First-principles data

InHgBa2 (No. 225)
functional: HSE06 hybrid DFT
theoretical band-gap energy: 0.0 eV

GaNiW6 (No. 200), (110)-plane biaxial strain: +2.4%
functional: r2SCAN meta-GGA
density of states within about 0.2 eV of the Fermi energy: 0.559 states/eV per atom
E_strain: 24.44 meV per atom
half-trace of the in-plane stress tensor (compression negative): 10.51 GPa

Bi2IrMg6 (No. 71)
functional: r2SCAN+rVV10
L* value: 69
CIE 1976 a* coordinate: -5
CIE b*: -14
C* (CIELAB color): 15

AlZnCu2Te4 (No. 121)
functional: DFT-LDA
density of states within about 0.4 eV of the Fermi energy: 0.452 states/eV per atom